Simulation summary

Crystal & Space group & Method & Result \\
\hline
C$_{13}$H$_{18}$N$_{4}$O$_{3}$S & P-1 & r2SCAN+rVV10 & hull distance 192 meV per atom; cohesive energy 4.66 eV/atom; ρ 1.45 g/cm³ \\
(110) intermetallic FeCo$_{2}$Zn surface & Fm-3m & r2SCAN & work function 4.73 eV \\